Simulation summary

Formula; Space group; System; Method; Strain normal to the (0001) plane [%]
Sn3SeS5; P3m1; +0.75% biaxial strain in the (0001) plane; r²SCAN+D3(BJ); -0.616
Cd3Se5TeZn3; P3m1, #156; (0001) in-plane biaxial strain of +1.6%; HSE06; -1.121